Compound; Symmetry; Method; Result
tetragonal BeZnS2; I-42d, No. 122; SevenNet-l3i5 (machine-learned potential); conventional cell volume (16 atoms) 273.2 Å³
trigonal Ce2O2S; P-3m1, No. 164; PET-OMat-S (machine-learned potential); "unit-cell volume (Z = 1) 92.05 Å³; volume per atom 18.41 Å³"
rhombohedral HfZrCr3Mo; R3m, No. 160; r2SCAN; "unit cell volume (hexagonal axes) 281.5 Å³; number of formula units Z 3"
tetragonal Mg3In6Ga2; I4/mmm, No. 139; r2SCAN; "conventional cell volume (Z = 2) 535.0 Å³; volume per atom 24.32 Å³"
monoclinic MnVCo6Ga4; C2/m, No. 12; SevenNet-0 (machine-learned potential); cell volume (Z = 2) 284.6 Å³
KAsF6; R-3m; PBEsol; "unit cell volume (hexagonal axes) 346.6 Å³; number of atoms in the cell 24"
tetragonal V2MnIr2CuAl2; P-4m2, No. 115; r2SCAN; "cell volume V 107.1 Å³; number of formula units Z 1"
Al5AsSb4; Cm; r2SCAN; "volume of the conventional unit cell 560.8 Å³; number of formula units Z 2"
stishovite (silicon dioxide); P4_2/mnm, No. 136; LDA; conventional cell volume (Z = 2) 46.05 Å³
rhombohedral CaNbN2; R-3m, No. 166; r2SCAN; cell volume V (hexagonal axes, Z = 3) 145.1 Å³
trigonal Mg6S4SeTe; P3m1, No. 156; PET-MAD-S 1.6 (machine-learned potential); unit-cell volume (Z = 1) 298.8 Å³
hexagonal titania (TiO2); P6_222, No. 180; PBEsol; "conventional cell volume 176.7 Å³; number of formula units Z 3"